DFT results

Formula  Symmetry  Functional  Remark  Result
ScHCl  R-3m  r2SCAN+SOC  The undoped crystal's own electrons and holes change the coefficient by 10 μV/K or more up to 10²⁰ per cm³ at 300 K, up to 10²¹ at 600 K and up to 10²¹ at 900 K, and the second set's often at heavier doping and lower temperature too. Those values, of which some even have their sign reversed, hang on the overlap, and on giving electrons and holes the same relaxation time. r2SCAN can close a real gap. HSE06 gives these bands no gap  undoped carriers of each sign (300 K) 6.9e+20 per cm³; undoped carriers of each sign (600 K) 7.4e+20 per cm³; undoped carriers of each sign (900 K) 8.3e+20 per cm³
Ca2AsI  R-3m  r2SCAN+SOC  -  undoped carriers of each sign (900 K) 3.4e+15 per cm³
safflorite (CoAs2)  Pnnm  r2SCAN+SOC  The undoped crystal's own electrons and holes change the coefficient by 10 μV/K or more up to 10²¹ per cm³ at 300 K, up to 10²¹ at 600 K and up to 10²¹ at 900 K, and the second set's often at heavier doping and lower temperature too. Those values, of which some even have their sign reversed, hang on the overlap, and on giving electrons and holes the same relaxation time. r2SCAN can close a real gap. HSE06 gives these bands no gap  undoped carriers of each sign (300 K) 8.5e+21 per cm³; undoped carriers of each sign (600 K) 8.5e+21 per cm³; undoped carriers of each sign (900 K) 8.5e+21 per cm³
PtK2As2  Cmcm  r2SCAN+SOC  The undoped crystal's own electrons and holes change the coefficient by 10 μV/K or more up to 10¹⁸ per cm³ at 300 K, up to 10²⁰ at 600 K and up to 10²⁰ at 900 K, and the second set's often at heavier doping and lower temperature too. Those values hang on the gap, and on giving electrons and holes the same relaxation time. r2SCAN usually makes a gap too narrow. HSE06 gives these bands a gap of 0.86 eV  undoped carriers of each sign (300 K) 2.4e+17 per cm³; undoped carriers of each sign (600 K) 1.5e+19 per cm³; undoped carriers of each sign (900 K) 6.6e+19 per cm³
CdCu2GeSe2S2  C2  HSE06+SOC  -  undoped carriers of each sign (600 K) 1.9e+14 per cm³; undoped carriers of each sign (900 K) 2e+16 per cm³
SnBa2  Pnma  HSE06+SOC  -  undoped carriers of each sign (300 K) 4.7e+15 per cm³; undoped carriers of each sign (600 K) 6.2e+17 per cm³; undoped carriers of each sign (900 K) 5.4e+18 per cm³
InGeSe  R-3m  r2SCAN+SOC  The undoped crystal's own electrons and holes change the coefficient by 10 μV/K or more up to 10¹⁸ per cm³ at 600 K and up to 10¹⁹ at 900 K, and the second set's often at heavier doping and lower temperature too. Those values hang on the gap, and on giving electrons and holes the same relaxation time. r2SCAN usually makes a gap too narrow. HSE06 gives these bands a gap of 0.71 eV  undoped carriers of each sign (300 K) 6e+14 per cm³; undoped carriers of each sign (600 K) 1.1e+17 per cm³; undoped carriers of each sign (900 K) 8.2e+17 per cm³
InHg2CuS4  Pmn21  HSE06+SOC  -  undoped carriers of each sign (600 K) 1.5e+16 per cm³; undoped carriers of each sign (900 K) 3.4e+17 per cm³
AuScGe  P63mc  r2SCAN+SOC  The undoped crystal's own electrons and holes change the coefficient by 10 μV/K or more up to 10²⁰ per cm³ at 300 K, up to 10²⁰ at 600 K and up to 10²⁰ at 900 K, and the second set's often at heavier doping and lower temperature too. Those values, of which some even have their sign reversed, hang on the overlap, and on giving electrons and holes the same relaxation time. r2SCAN can close a real gap. HSE06 gives these bands no gap  undoped carriers of each sign (300 K) 2e+20 per cm³; undoped carriers of each sign (600 K) 2.8e+20 per cm³; undoped carriers of each sign (900 K) 3.9e+20 per cm³
SnGaCa  P63/mmc  r2SCAN+SOC  The undoped crystal's own electrons and holes change the coefficient by 10 μV/K or more up to 10²⁰ per cm³ at 300 K, up to 10²⁰ at 600 K and up to 10²¹ at 900 K, and the second set's often at heavier doping and lower temperature too. Those values, of which some even have their sign reversed, hang on the overlap, and on giving electrons and holes the same relaxation time. r2SCAN can close a real gap. HSE06 gives these bands no gap  undoped carriers of each sign (300 K) 3.5e+20 per cm³; undoped carriers of each sign (600 K) 3.8e+20 per cm³; undoped carriers of each sign (900 K) 4.2e+20 per cm³
Yb4As2O  I4/mmm  r2SCAN+SOC  The undoped crystal's own electrons and holes change the coefficient by 10 μV/K or more up to 10²¹ per cm³ at 300 K, up to 10²¹ at 600 K and up to 10²¹ at 900 K, and the second set's often at heavier doping and lower temperature too. Those values, of which some even have their sign reversed, hang on the overlap, and on giving electrons and holes the same relaxation time. r2SCAN can close a real gap; The holes are so heavy that they may hop rather than move in bands, which the calculation assumes  undoped carriers of each sign (300 K) 3.4e+20 per cm³; undoped carriers of each sign (600 K) 1.1e+21 per cm³; undoped carriers of each sign (900 K) 2e+21 per cm³
2H-MoSeS  P63mc  HSE06+SOC  -  undoped carriers of each sign (900 K) 3.7e+16 per cm³